Computed values

compound & symmetry & system & method & remark & result & measured \\
\hline
NiPtZn$_{3}$Sn$_{2}$ & P6$_{3}$/mmc & scandium dissolved at low concentration & r2SCAN & it replaces Sn & heat of solution at saturation 0.67 eV; change of volume -0.5 Å³ per solute atom & - \\
C$_{2}$H$_{5}$KN$_{3}$O$_{4}$PS & P$\bar{1}$ & - & r2SCAN+rVV10 & - & mean Bader charge (K) 0.89 e; mean Bader charge (C) 2.00 e; mean Bader charge (P) 3.32 e; mean Bader charge (O) -1.33 e; mean Bader charge (N) -1.54 e; mean Bader charge (H) 0.57 e & - \\
Ga$_{2}$AsSb & P3m1 & uniaxial strain ε = -1.2% along [11$\bar{2}$0] & PBEsol & - & calculated band gap 0.00 eV & unstrained GaAs0.5Sb0.5 (alloy, F-43m): band gap = 0.81 eV \\
urea phase IV (CH$_{4}$N$_{2}$O) & - & external pressure of 2 GPa & r2SCAN+D3(BJ) & without LO-TO splitting & top optical phonon 3598 cm-1 & - \\